Computed values

Within DFT (r2SCAN), tetragonal MgB2Se4 [I4/m, tetragonal] is found to have a unit cell volume of 289.1 Å³ and a number of formula units Z of 2.
rhombohedral scandium aluminate [R3c, rhombohedral] was studied in DFT (LDA), where its unit cell volume (hexagonal axes) equals 283.0 Å³, its number of formula units Z equals 6 and its volume per atom equals 9.435 Å³.
ZrSnS4 [I-4] was studied in DFT (r2SCAN), where its unit cell volume equals 357.7 Å³ and its number of formula units Z equals 2.
Within r2SCAN+rVV10, cubic Laves phase LaRh2 is found to have a unit cell volume (24 atoms) of 442.0 Å³ and a volume per atom of 18.42 Å³.
Within r2SCAN+rVV10, trigonal Ra4Ba2Au3As3 [P-3m1, trigonal] is found to have a unit cell volume (Z = 1) of 392.2 Å³.
MgSc2Se4 [P6122] was studied in DFT (r2SCAN), where its unit cell volume equals 977.8 Å³, its number of atoms in the cell equals 42 and its volume per atom equals 23.28 Å³.
Within DFT-PBEsol, monoclinic LaCuO2 [C2/m, monoclinic] is found to have a unit cell volume of 141.5 Å³, a number of formula units Z of 2 and a volume per atom of 17.69 Å³.
Within r2SCAN+rVV10, cubic Zn3BeTe4 [P-43m, cubic] is found to have a unit cell volume (Z = 1) of 213.0 Å³ and a volume per atom of 26.63 Å³.
Within DFT-PBEsol, cubic CmPt2 [Fd-3m, cubic] is found to have a unit cell volume (24 atoms) of 444.0 Å³.
Within DFT (r2SCAN), Rh3Ni5 [I-4m2] (remark: doubtful) is found to have a unit cell volume (Z = 2) of 192.4 Å³.
LaYAl2O6 [P4/mmm] was studied in RPBE, where its unit cell volume (Z = 1) equals 109.0 Å³.
cubic Cs7Co5I21 [F-43m, cubic] was studied in r2SCAN+rVV10, where its unit cell volume (132 atoms) equals 5346 Å³ and its volume per atom equals 40.50 Å³.
Within DFT (r2SCAN), cubic lanthanum nickel manganite [Fm-3m, cubic] is found to have a unit cell volume (40 atoms) of 456.0 Å³.
monoclinic SrCu3Ge2 [C2/m, monoclinic] was studied in PET-OMAD-S (machine-learned potential), where its unit cell volume (24 atoms) equals 412.3 Å³.
hexagonal KBa2CrNbReO9 [P6_3/mmc, hexagonal] was studied in DFT (r2SCAN), where its unit cell volume equals 778.8 Å³, its number of formula units Z equals 4 and its volume per atom equals 12.98 Å³.
Within PET-OMat-S (machine-learned potential), orthorhombic Ti2Si3C5 [Imm2, orthorhombic] is found to have a unit cell volume (20 atoms) of 231.3 Å³.
In2S [Fmm2] was studied in CHGNet 0.3.0 (machine-learned potential) (remark: doubtful: it relaxed to a cell whose proportions differ from the given one's by over 8%), where its unit cell volume (Z = 4) equals 320.7 Å³ and its volume per atom equals 26.72 Å³.
Within Stillinger-Weber (force field), Cd4S3Se [P3m1] is found to have a unit cell volume of 204.2 Å³ and a number of formula units Z of 1.
tetragonal GeGa2Te4 [I-4m2, tetragonal] was studied in DFT (r2SCAN), where its unit cell volume (14 atoms) equals 384.2 Å³.
Within DFT (r2SCAN), orthorhombic LaPtGeSi2 [Imm2, orthorhombic] is found to have a unit cell volume of 189.9 Å³ and a number of formula units Z of 2.
Fe2Sc4Si3Ge [Cm] was studied in MACE-MPA-0 (machine-learned potential), where its unit cell volume (20 atoms) equals 326.4 Å³.
Within PET-OMat-S (machine-learned potential), NaLi2LaBi2 [P-3m1] is found to have a unit cell volume (Z = 1) of 157.7 Å³.
Within DFT (r2SCAN), orthorhombic CuMnCrS4 [Imma, orthorhombic] is found to have a unit cell volume of 476.6 Å³ and a number of atoms in the cell of 28.
Within DFT-PBEsol, hexagonal germania [P6_3/mmc, hexagonal] is found to have a unit cell volume of 257.5 Å³ and a number of formula units Z of 4.
Within DFT-PBEsol, orthorhombic Ti8C3N [C222, orthorhombic] is found to have a unit cell volume (Z = 2) of 308.4 Å³.
monoclinic tin(II) phosphite [P2_1/c, monoclinic] was studied in r2SCAN+rVV10, where its unit cell volume equals 338.9 Å³ and its number of atoms in the cell equals 24.
trigonal GaSc2N3 [P3m1, trigonal] was studied in DFT (r2SCAN), where its unit cell volume equals 151.3 Å³, its number of atoms in the cell equals 12 and its volume per atom equals 12.61 Å³.
Within DFT (LDA), Ga5AsSb4 [R3m] is found to have a unit cell volume (hexagonal axes) of 800.6 Å³, a number of formula units Z of 3 and a volume per atom of 26.69 Å³.
Within r2SCAN+rVV10, GeSSe [P3m1] is found to have a unit cell volume (3 atoms) of 64.21 Å³ and a volume per atom of 21.40 Å³.
Within DFT (r2SCAN), tetragonal Ba2CuO2Cl2 [I4/mmm, tetragonal] is found to have a unit cell volume (Z = 2) of 279.9 Å³.
Within r2SCAN+rVV10, rhombohedral PbZnH6F12 [R-3, rhombohedral] is found to have a unit cell volume (hexagonal axes, 60 atoms) of 708.0 Å³ and a volume per atom of 11.80 Å³.
orthorhombic LuCo3NiB [Cmmm, orthorhombic] was studied in r2SCAN+rVV10, where its unit cell volume equals 285.8 Å³ and its number of atoms in the cell equals 24.